compound & symmetry & case & method & formation energy [eV/atom] \\
\hline
ErPt2Ge & Pnma & no spin & DFT (PBE) & -1.02 \\
BaMg$_{2}$BiSb & Cmcm & - & DFT (r2SCAN) & -0.85 \\
MgRh$_{4}$ZnBi$_{2}$ & P4/mmm & - & DFT (r2SCAN) & -0.23 \\
Li$_{2}$CuSb & F-43m & - & DFT (r2SCAN) & -0.47 \\